Calculated properties

r2SCAN+rVV10 predicts that P63mc InN(0001)A covered by I4/mmm TiAl3(101) has a shortest nearest-neighbor distance across the interface of 1.79 Å and an interfacial dipole energy of -0.287 eV.